{"formula": "hafnium(IV) sulfide", "sg": "P6_3/mmc", "case": "P-on-S substitution", "xc": "r²SCAN+rVV10 with HSE06 band edges", "transition level ε(0/-) measured from the VBM [eV]": 0.75, "transition level ε(0/-) measured down from the CBM [eV]": 1.13}
{"formula": "wurtzite gallium mononitride", "sg": "P6_3mc", "case": "Be-on-Ga substitution adjacent to an In-on-Ga substitution", "xc": "HSE06", "transition level ε(0/-) measured from the VBM [eV]": 0.43, "transition level ε(0/-) measured down from the CBM [eV]": 2.77}
{"formula": "NaBa4Ru3O12", "sg": "P63mc", "xc": "r2SCAN", "bulk modulus divided by modulus of rigidity": 1.92, "longitudinal wave velocity [km/s]": 5.23, "shear-wave speed c_s [km/s]": 2.90, "Debye velocity [km/s]": 3.23, "Debye temperature θ_D [K]": 399, "minimum lattice thermal conductivity κ_min [W/(m K)]": 1.1}
{"formula": "Mg-In-Al compound Mg5InAl", "sg": "C2/c", "xc": "r2SCAN", "Re(ε) at 633 nm": -34, "Im(ε) at 633 nm": 22}